r2SCAN gives FeRh6Cu [P4/mmm, #123] a hull distance of 51 meV per atom, an E_coh of 5.17 eV/atom, an electronic DOS g(EF) of 1.00 per eV per atom, a band value of the electronic specific heat coefficient of 18.88 mJ/(mol K²) and a ρ_calc of 11.41 g/cm³.